crystal & system & functional & remark & vertical level above valence band (charge 0 to -1) [eV] & vertical level below conduction band (charge 0 to -1) [eV] & vertical level above valence band (charge -1 to 0) [eV] & vertical level below conduction band (charge -1 to 0) [eV] \\
\hline
amorphous Ga2O3 & Cd on Ga's site, mean over sites & HSE06 & this method missed its lab check; a learned potential made the glass & 2.82 & 0.93 & 0.24 & 3.52 \\